Calculated properties

According to PBEsol+DMFT, orthorhombic Al3Fe2Mn [Cmmm, no. 65] has a largest lasting moment of a d shell in the paramagnet of 2.439 μB and a largest instantaneous moment of a d shell of 2.824 μB.

At the PBEsol+DMFT level, substitutional iridium on the platinum site (site 3 of 5) in tetragonal GaMn3Pt12 [P4/mmm, no. 123] (with 4.17% iridium) shows a largest lasting moment of a d shell in the paramagnet of 3.859 μB and a largest instantaneous moment of a d shell of 3.975 μB.

According to PBEsol+DMFT, Mn2Fe5Pt [Imm2] (remark: not the ground state) has a largest lasting moment of a d shell in the paramagnet of 0.954 μB, a largest instantaneous moment of a d shell of 2.065 μB and a mass enhancement of the quasiparticles of 1.708.

According to PBEsol+DMFT, substitutional gallium on the cobalt site (next to 12 Co) in cubic AlCo7 [Fm-3m, no. 225] (substitution level 1/28) has a largest lasting moment of a d shell in the paramagnet of 0.706 μB and a largest instantaneous moment of a d shell of 1.622 μB.

At the PBEsol+DMFT level, tetragonal NbTe4 [P4/mcc, no. 124] (-0.75% (100) biaxial strain) shows a largest lasting moment of a d shell in the paramagnet of 0.044 μB, a largest instantaneous moment of a d shell of 1.740 μB and a mass enhancement of the quasiparticles of 1.056.

According to PBEsol+DMFT, tetragonal AlNi5Se2 [I4/mmm, no. 139] (+1.5% (001) biaxial strain) has a largest lasting moment of a d shell in the paramagnet of 0.086 μB, a largest instantaneous moment of a d shell of 1.019 μB and a mass enhancement of the quasiparticles of 1.407.

At the PBEsol+DMFT level, the (001) surface of Mn3CoSi [P213] (6.0 Å film) shows a largest lasting moment of a d shell in the paramagnet of 3.584 μB and a largest instantaneous moment of a d shell of 3.722 μB.